Computed values

Task: estimate the PBE result for YCo6Ga6 (#71) (remark: other calculations of this phase find no net moment).
Answer: magnetic moment 3.03 μB/formula unit

Task: estimate the HSE06 result for Ti2Cr2CN3 (#166) (remark: other calculations of this phase find no net moment).
Answer: magnetic moment 4.90 μB per formula unit

Q: What does r2SCAN+rVV10 give for InCl (#129)?
A: The total magnetization is 0.00 μB per formula unit.

Task: estimate the PBE result for antiperovskite Tm3InN (remark: 4f moments left out).
Answer: net magnetic moment per f.u. 0.00 Bohr magnetons

Q: What does r2SCAN+rVV10 give for monoclinic BaCO3 (#11)?
A: The net magnetic moment per f.u. is 0.00 Bohr magnetons.

Task: estimate the r2SCAN result for Hf5ZrS8 (#6).
Answer: net magnetic moment 0.00 μB/formula unit

Q: What does r2SCAN+U give for RbAgTiF7 (P21)?
A: The total magnetic moment is 0.00 μB per formula unit.

Task: estimate the LDA result for TlVS2O8 (#12) (remark: other calculations of this phase find no net moment).
Answer: magnetic moment 2.00 μB per formula unit

Task: estimate the r2SCAN+rVV10 result for YAg3Cl6 (#146).
Answer: total spin moment per formula unit 0.00 μB

Q: What does r2SCAN give for RbBr3 (Pnma)?
A: The total spin moment per formula unit is 0.00 μB.

Task: estimate the r2SCAN result for NaCaAs (#129).
Answer: magnetic moment 0.00 μB per formula unit

Task: estimate the r2SCAN+rVV10 result for NiO (Fm-3m) (remark: not the ground state).
Answer: magnetic moment 2.0 μB per formula unit

Task: estimate the TPSS result for Pr2VCrO6 (#123) (remark: another spin order may be lower).
Answer: magnetic moment 8.98 μB per formula unit

Q: What does r2SCAN+rVV10 give for Sc3Ru4Bi (#229)?
A: The magnetic moment per formula unit is 0.00 μB.

Task: estimate the r2SCAN result for ZrCu4Al (#216).
Answer: net magnetic moment 0.00 μB per formula unit

Task: estimate the PBE result for FeSe (#166).
Answer: net magnetic moment 0.00 μB per formula unit

Q: What does r2SCAN give for Ti2N2S (#164)?
A: The total spin moment is 0.00 μB/formula unit.

Task: estimate the PBEsol result for LaRh3Si2 (P6/mmm).
Answer: magnetic moment 0.00 μB per formula unit

Task: estimate the r2SCAN+rVV10 result for Al2AsP (#122).
Answer: magnetic moment 0.00 μB per formula unit

Task: estimate the rev-vdW-DF2 result for Ga2SeS (P63mc).
Answer: total spin moment 0.00 μB per formula unit

Q: What does rSCAN give for Hf5FeS6 (#162) (remark: not the ground state)?
A: The magnetic moment is 4.17 μB per formula unit.

Q: What does r2SCAN give for FeAl (#123)?
A: The total magnetic moment is 0.00 μB per formula unit.

Task: estimate the r2SCAN result for Cs2KMnH6 (#139).
Answer: total magnetic moment per formula unit 4.0 μB

Q: What does r2SCAN+U give for Sr3Fe2O5 (#71)?
A: The net magnetic moment per f.u. is 0.00 Bohr magnetons.